Calculated properties

Formula & Space group & Theory & Remark & Density of states within about 0.4 eV of the Fermi energy [states/eV per atom] \\
\hline
Nb2Pt2Se5Te3 & P3m1 & r²SCAN+D3(BJ) & doubtful: the average over energy may be far from the value at the Fermi level itself, and can even change the other way & 0.485 \\